First-principles data

formula, space group, system, method, remark, surface energy γ [J/m²]
Pd3Ba2 (021) surface, Cmce, -, r2SCAN, -, 0.7
NbTi2Al2LiO10 (100) surface, Amm2, -, r2SCAN, may be polar, 1.4
K3SbTe3 (110) surface, P2_13, -, r2SCAN+rVV10, -, 0.3
Ga2La2PbBaO8 (100) surface, P2_1, -, r2SCAN, -, 0.9
molybdenum dinitride (10-13) surface, P-6m2, -, r2SCAN, may be polar, 2.4
Co3H (0001) surface, P6_3/mmc, a different cut, r2SCAN, -, 1.5
olivine YNaGeO4 (121) surface, -, -, r2SCAN, -, 1.1
CoTaB (10-10) surface, P-62m, -, r2SCAN, -, 3.6
Sc2Zr3N4, C2/m, (30-1) surface, r2SCAN, -, 1.6
CaTa2O6, P-3, (01-11) surface, r2SCAN, -, 0.8
In5Ir2Ba (110) surface, Immm, -, r2SCAN, -, 0.8
Cd2OS (110) surface, I-42d, t_film = 3.9 Å, PBEsol, doubtful: this method may have relaxed the cell to another structure than the given one, 0.4